Computed values

r2SCAN+rVV10 gives amorphous Hf80Y11Ti9 oxide (remark: a learned potential made the glass; this method failed its lab check; its conductivities tend to be low) an Allen-Feldman thermal conductivity at 300 K of 0.845 W/(m K) and a 300 K thermal diffusivity of 0.333 mm²/s.
PET-MAD-S 1.6 (machine-learned potential) predicts that InTlLaSbSe4 (P2/m) has a VRH shear modulus G of 18.30 GPa, a Hill Young's modulus EH of 47.22 GPa, a ν_VRH of 0.290, a polycrystalline longitudinal elastic wave velocity vl of 3.182 km s⁻¹, a S-wave velocity of the polycrystalline material of 1.729 km s⁻¹ and a θD from the mean sound velocity of 184.1 K.
r²SCAN gives AlNi3Y3 (Cmcm) a NN Ni–Al separation of 2.47 Å, a nearest-neighbour spacing d(Ni–Ni) of 2.47 Å and a NN Y–Ni separation of 2.84 Å.
r2SCAN+U+rVV10 gives Cr2In3Cl9 (P6_3/mmc) an E_hull of 14 meV per atom and a density of 3.66 g cm⁻³.
derived from HSE06 and from an estimate of the branch point (r2SCAN+rVV10) gives Cd2Ba3Sb2F4 (I4/mmm) a shifted BPE referenced to the top of the valence band of -0.48 eV.
r2SCAN+D3(BJ)+SOC predicts that Ta2GaTiC4 (P2/m) has an electronic density of states near the Fermi level (within about 0.2 eV) of 0.204 states/eV per atom.
r2SCAN+rVV10 gives HgTl2SiSe4 (I-42m) an E(VB) − E(VB−1) of 0.47 eV.
r2SCAN+rVV10 gives Bi2SnHg (R-3m) a Hg 5d projected DOS at the Fermi level (states/eV per Hg atom) of 0.032, a Sn 5s projected DOS at the Fermi level (states/eV per Sn atom) of 0.10, a Sn 5p projected DOS at the Fermi level (states/eV per Sn atom) of 0.28, a Bi 6s projected DOS at the Fermi level (states/eV per Bi atom) of 0.021 and a Bi 6p projected DOS at the Fermi level (states/eV per Bi atom) of 0.76.
r2SCAN with HSE06 band edges predicts that substitutional Mn on the Sc site (Mn_Sc) in Sc2(CN2)3 (scandium carbodiimide) (R-3c) has a zero-phonon line (ZPL) for electron capture at q = 0 of 2.59 eV, a lattice relaxation energy for electron capture by the 0 charge state of 0.95 eV, a mean energy of the phonons coupled to electron capture by a center of charge 0 of 81 meV, a lower-bound Huang-Rhys factor for capture of an electron by the defect with charge 0 of 11.7, a classical barrier height Eb for radiationless electron capture at defect charge 0 of 0.71 eV and a PL peak position for radiative electron capture by the 0 charge state of 1.64 eV.
r²SCAN gives GaLaGe2 (P-3m1) a CIE 1976 lightness of 75, a CIE 1976 a* coordinate of 6, a yellowness (b*) of -4 and a C*ab of 7.
r²SCAN predicts that AgLaP4O12 (P2_1/c) has an average Bader volume of Ag of 20.0 Å³, an average Bader volume of La of 18.1 Å³, an average Bader volume of P of 2.8 Å³ and an average Bader volume of O of 15.7 Å³.
r2SCAN with spin–orbit coupling gives AlRuCoSc (F-43m) a μ_orb of Ru (spins ∥ [110]) of 0.000 Bohr magnetons.
r2SCAN+rVV10 predicts that InBi3Se6 (R3m) (at 300 K) has a κph of 1.0 W/(m K), a kL (no isotope scattering) of 1.0 W/(m K), a phonon thermal conductivity for a grain size of 100 nm of 0.81 W/(m K), a lattice contribution to the thermal diffusivity of 0.69 mm²/s, an isochoric heat capacity Cv of 1.44 MJ/(m³ K) and an anharmonic phonon line width in % of frequency (heat-capacity-weighted average) of 5.4.
r2SCAN+rVV10 shifted to the HSE06 gap predicts that OsTl3Cl7 (Cm) has a calculated absorption onset relative to the band gap of 0.11 eV, a direct absorption edge (α = 10 μm⁻¹) of 2.26 eV, an α_direct at λ = 589 nm of 0.60 per μm and a η_max of an ideal 0.5 μm thick solar cell (direct transitions only) of 25.1 %.
r²SCAN predicts that a (110) slab of HfLiKO3 (Cmcm) has a surface ionization energy of 5.1 eV.
r²SCAN gives anti-ThCr2Si2-type BiLa2O2 an optical transmission window width above the lowest-energy plasmon of 0.63 eV, an energy width of the hyperbolic regime of 1.67 eV, a chroma C* of 32, a L* of 45, an a* (+ red, − green) of 30 and a CIELAB b* of -9.